Computed values

formula  symmetry  theory  result
MgRh<sub>2</sub>Ge  I4/mmm  r2SCAN meta-GGA  unit cell volume 222.2 Å³; number of formula units Z 4
KBaNbMoO6  P-43m  r2SCAN meta-GGA  conventional cell volume 521.6 Å³; number of formula units Z 4
LaIr<sub>3</sub>Zn<sub>2</sub>  P6/mmm  r2SCAN meta-GGA  cell volume V 104.4 Å³; number of atoms in the cell 6
LiGeBO4  I-4  r²SCAN+U  volume of the conventional unit cell (Z = 2) 139.7 Å³; volume per atom 9.980 Å³
CdCoO<sub>3</sub>  Pnma  r2SCAN meta-GGA  unit cell volume 199.0 Å³; number of formula units Z 4; volume per atom 9.950 Å³
Ge2SSe3  P-3m1  DFT-LDA  cell volume (12 atoms) 251.4 Å³
Rh<sub>3</sub>CuGa<sub>2</sub>  P-3m1  r2SCAN meta-GGA  cell volume (6 atoms) 79.20 Å³; volume per atom 13.20 Å³
RbIO3  R3m  DFT (PBEsol)  unit cell volume (hexagonal axes) 269.9 Å³; number of atoms in the cell 15
CrCu<sub>2</sub>  I4/mmm  HSE06 hybrid DFT  volume of the conventional unit cell 81.67 Å³; number of atoms in the cell 6
MgMnSn  P4/nmm  PET-OMat-S (machine-learned potential)  volume of the unit cell 120.5 Å³; number of formula units Z 2
UH4I5  I4  r²SCAN+rVV10  volume of the conventional unit cell (Z = 2) 703.6 Å³; volume per atom 35.18 Å³
AuIn  P4/mmm  DFT (PBE)  cell volume V 42.97 Å³; number of formula units Z 1; volume per atom 21.48 Å³
YSb(BO3)2  R-3  DFT (PBE)  unit-cell volume (hexagonal axes) 371.7 Å³; number of formula units Z 3
Na<sub>2</sub>H<sub>2</sub>I<sub>3</sub>Br  Fmm2  r2SCAN meta-GGA  unit cell volume (Z = 4) 908.4 Å³; volume per atom 28.39 Å³
Fe3ReO8  P1  r2SCAN meta-GGA  cell volume V (Z = 1) 225.8 Å³
K4HgBi2  R-3m  r²SCAN+rVV10  unit cell volume (hexagonal axes) 952.4 Å³; number of atoms in the cell 21